- MoGa2Si (P21/c): DFT (r2SCAN) magnetic moment per atom 0.00 μ_B/atom
- SrNiScSe3 (Cmcm): DFT (r2SCAN) magnetic moment per atom 0.00 μ_B/atom
- KMnPaSe4 (P21/m): r2SCAN+rVV10 magnetic moment per atom 0.00 μ_B/atom
- Ge3AsP2 (C2/m): r2SCAN+D4 magnetic moment per atom 0.00 μ_B/atom